ScVB2O6 (space group R-3); DFT (PBEsol); cell volume (hexagonal axes) 281.5 Å³; number of formula units Z 3
Ga2AlN3 (space group I-4m2); optB86b-vdW; unit-cell volume (12 atoms) 134.6 Å³
PdNi3GeSi (space group Pmma); DFT (PBE); unit cell volume 151.4 Å³; number of formula units Z 2; volume per atom 12.62 Å³
GaTeCl (space group P6_3mc); r²SCAN+D4; cell volume 185.0 Å³; number of formula units Z 2